First-principles data

Within DFT-r2SCAN, In18MoN20 in Pmn21 is found to have a magnetic moment per atom of 0.00 μ_B/atom.
Within PET-OMat-S (machine-learned potential), TaNb2Mo3 in Cmmm is found to have a bulk elastic modulus of 215 GPa.
La2CoSi3 in Fmmm, #69 was studied in DFT-r2SCAN, where its ρλ along the worst axis equals 70.5 ×10⁻¹⁶ Ω m².
CuHg2InSe4 in I-42m, #121 was studied in r²SCAN+rVV10, where its formation enthalpy equals -0.39 eV atom⁻¹.
Within DFT-r2SCAN, YPt4Ga6 in P-6m2, #187 is found to have an interband part of Im ε(ω) at a photon energy of 0.5 eV of 68, an interband part of Im ε(ω) at a photon energy of 0.75 eV of 64, an interband part of Im ε(ω) at a photon energy of 1 eV of 41, an interband part of Im ε(ω) at a photon energy of 1.25 eV of 33, an interband part of Im ε(ω) at a photon energy of 1.5 eV of 31 and an interband part of Im ε(ω) at a photon energy of 2 eV of 19.
Within BEEF-vdW, Ni2ZrSn in Fm-3m is found to have a formation enthalpy of -0.50 eV atom⁻¹.
BaTiO3/LaScO3, pseudomorphic on KNbO3(001) was studied in a dielectric-dependent hybrid with spin–orbit coupling, where its Ev(BaTiO3) - Ev(LaScO3) equals 0.209 eV, its calculated bandgap of BaTiO3 equals 3.19 eV and its calculated bandgap of LaScO3 equals 6.20 eV.
MoSi2-type Ti2Zn was studied in DFT-r2SCAN, where its a-axis resistivity at 300 K equals 41 μΩ·cm and its resistivity ρc at T = 300 K equals 57 μΩ·cm.
Within PET-OMat-S (machine-learned potential), Fe2ZnSn4 in R-3m (remark: not the ground state) is found to have a V/N of 20.6 Å^3/atom.
a crystalline Nb3Ca electrode on a-Al2O3, with 7 interfacial O atoms per nm² was studied in r²SCAN with HSE06 band edges (remark: a learned potential made the glass; doubtful), where its φBp equals 5.158 eV.
Na4SmDy3S8 in R-3m, #166 was studied in r²SCAN shifted to the HSE06 gap, where its RI at 589 nm (polarization ⊥ c) equals 2.38 and its index of refraction for c-polarized light (589 nm) equals 2.23.
AlB2 in P6/mmm, #191 was studied in DFT-r2SCAN, where its bulk elastic modulus equals 196 GPa. In the lab, it shows a bulk modulus of 170 GPa.
Within HSE06 with spin–orbit coupling, negative charge carriers (e⁻) in AgInSnS4 in Imma, #74 is found to have a S (300 K, doping 1e+18 cm⁻³) of -281 μV K⁻¹, a S (300 K, doping 1e+19 cm⁻³) of -112 μV K⁻¹ and a S (300 K, doping 1e+20 cm⁻³) of -40 μV K⁻¹.
Within MACE-MPA-0 (machine-learned potential), PbHfSiO5 in C2/c, #15 is found to have a formation enthalpy of -2.85 eV atom⁻¹.
NiIr3Ga3 in Cmmm, #65 was studied in DFT-r2SCAN, where its average Bader volume per Ni atom equals 11.7 Å³, its average Bader volume per Ir atom equals 18.0 Å³ and its average Bader volume per Ga atom equals 11.9 Å³.
Within r²SCAN+U+rVV10, BaNi3Co2O10 in C2/m is found to have a G of 45 GPa and a Young's modulus (Y) of 116 GPa.
Within DFT-r2SCAN, Sr3Pd3Ga in C2/m, #12 is found to have a V/N of 25.6 Å^3/atom.
Fe4Al3GaGe4 in I4mm, #107 was studied in PET-OMat-S (machine-learned potential), where its min. optical phonon freq. at Γ (imag. as negative) equals 121.0 cm-1.
SrLaCuS3 in Cmcm, #63 (+1.6% axial strain in the [010] direction) was studied in DFT-PBEsol, where its strain energy equals 0.846 meV/atom and its axial stress under uniaxial loading (tensile positive) equals 0.815 GPa.
Within DFT-r2SCAN, MgCdO2 in R3m is found to have a pressure derivative of the band gap of 6.2 meV/GPa, a calculated dE_g/d ln V of -0.68 eV, a calculated logarithmic volume derivative of the minimum direct bandgap of -0.68 eV and a hydrostatic bulk modulus of 110 GPa.
Within DFT-r2SCAN, a dilute Sn solute in Cr2As in P-62m (remark: it replaces As; with a chemical potential of -0.81 eV for the replaced atom) is found to have an E_sol relative to the pure solute element of 0.89 eV.
Ti on the vanadium site (Ti_V) in V2O3(SeO4)2 in C2/c, #15 (in equilibrium with the host's decomposition products) was studied in r²SCAN with HSE06 band edges (remark: further charges may be stable), where its E_form (EF at midgap) equals 1.34 eV.
Y2MgCo2 in Immm, #71 was studied in DFT-r2SCAN, where its stiffness coefficient c11 equals 109 GPa, its stiffness coefficient c12 equals 44.6 GPa, its stiffness coefficient c13 equals 59.0 GPa, its stiffness coefficient c22 equals 110 GPa, its stiffness coefficient c23 equals 29.4 GPa and its stiffness coefficient c33 equals 97.2 GPa.
Ag3(CO3)2 in P-1, #2 was studied in r²SCAN+rVV10, where its formation energy relative to the convex hull equals 25 meV/atom, its cohesive energy equals 4.70 eV atom⁻¹ and its calculated density equals 5.32 g/cc.
Mg2ZnO3 in P-6m2, #187 (biaxially strained by +1% in the (0001) plane) was studied in PET-OMAD-S (machine-learned potential), where its V/N equals 11.3 Å^3/atom.
CaGeIn4S8 in R3m, #160 was studied in DFT-HSE06, where its formation enthalpy equals -0.78 eV atom⁻¹.
Within DFT-r2SCAN, amorphous indium gallium zinc oxide (In0.74Ga0.14Zn0.12O1.44) (remark: a learned potential made the glass) is found to have a static dielectric constant ε0 of 15.319.
Within r²SCAN+rVV10, amorphous Si90Y10 oxynitride with 63% N (remark: a learned potential made the glass) is found to have a mass density (ρ) of 3.036 g/cc, a Young's modulus (Y) of 158.890 GPa, an avg. CN of cations of 4.184, an avg. bond length of 1.798 Å and a ΔE_form of -1.772 eV atom⁻¹.
Sr8NiAu2 in C2/m, #12 was studied in DFT-r2SCAN, where its Ni 3d electron count per atom (filled states) equals 9.2, its nickel 3d band centre (filled states only, Fermi level at zero) equals -1.47 eV, its Au 5d electron count per atom (filled states) equals 9.9 and its gold 5d band centre (filled states only, Fermi level at zero) equals -4.80 eV.
Within r²SCAN with spin–orbit coupling, LaMnOSe2 in C2/m, #12 is found to have a magnetization due to electron spin of 0.48 T.
Within r²SCAN with spin–orbit coupling, negative charge carriers (e⁻) in hexagonal antiperovskite Ba3SbN (remark: The undoped crystal's own electrons and holes change the coefficient by 10 μV/K or more up to 10¹⁸ per cm³ at 900 K, and the second set's often at heavier doping and lower temperature too. Those values hang on the gap, and on giving electrons and holes the same relaxation time. r2SCAN usually makes a gap too narrow. HSE06 gives these bands a gap of 1.30 eV) is found to have a S (900 K, doping 1e+18 cm⁻³) of -606 μV K⁻¹, a S (900 K, doping 1e+19 cm⁻³) of -432 μV K⁻¹, a S (900 K, doping 1e+20 cm⁻³) of -246 μV K⁻¹ and a S (900 K, doping 1e+21 cm⁻³) of -120 μV K⁻¹.
Within PET-OMat-S+D3(BJ) (machine-learned potential), LiNbO2 in P63/mmc (-1% biaxial strain in the (10-10) plane) (remark: without LO-TO splitting) is found to have a highest optical phonon frequency at Γ of 706 cm-1.